[HSE06] delafossite CuGaO2 in R-3m: high-frequency dielectric constant = 4.74, lowest zone-center optical phonon frequency = 130 cm⁻¹, highest phonon frequency at Γ with the non-analytical term correction = 764 cm⁻¹
[r2SCAN] triclinic LiUO2(BO3) in P1: high-frequency dielectric constant = 3.84
[r2SCAN] monoclinic MgC2O4 (anhydrous magnesium oxalate) in P21/c: high-frequency dielectric constant = 2.77
[r2SCAN] tetragonal BaAgCuS2 in I-4m2: high-frequency dielectric constant = 7.37, lowest optical phonon frequency = -68 cm⁻¹, highest phonon frequency at Γ with the non-analytical term correction = 276 cm⁻¹
[r2SCAN] cubic NaMgF3 (sodium magnesium trifluoride) in Pm-3m: high-frequency dielectric constant = 1.88
[r2SCAN] tetragonal CsZnNbTe4 in I-4: high-frequency dielectric constant = 6.25, lowest optical phonon frequency = 29 cm⁻¹, highest phonon frequency at Γ with the non-analytical term correction = 275 cm⁻¹, Cs Einstein frequency (other atoms held fixed) = 39 cm⁻¹
[r2SCAN] K2Dy4Cu4S9 in C2/m: high-frequency dielectric constant = 6.50, lowest optical phonon frequency = 41 cm⁻¹, highest phonon frequency at Γ with the non-analytical term correction = 340 cm⁻¹, vibrational frequency of potassium moving in phase with its own copies = 119 cm⁻¹
[r2SCAN] cubic LiPbF3 in Pm-3m: high-frequency dielectric constant = 3.50, lowest zone-center optical phonon frequency = -85 cm⁻¹, highest phonon frequency at Γ with the non-analytical term correction = 532 cm⁻¹
[r2SCAN] GeCl3 in R-3: high-frequency dielectric constant = 2.72
[r2SCAN] tetragonal Bi2AcO4Cl in P4/mmm: high-frequency dielectric constant = 5.20
[r2SCAN] rhombohedral As2Te2S in R-3m: high-frequency dielectric constant = 28.20
[r2SCAN] monoclinic BaSrTi2O6 (BST 50/50) in Cm: high-frequency dielectric constant = 5.38, lowest zone-center optical phonon frequency = 103 cm⁻¹, highest phonon frequency at Γ with the non-analytical term correction = 796 cm⁻¹, average polar-mode frequency ⟨ω⟩ = 161 cm⁻¹; vs experiment: Ba0.5Sr0.5TiO3 (alloy, Pm-3m): electronic permittivity = 5.43 (298 K, square of refractive index, film deposited at 25% OMR, refractive index squared)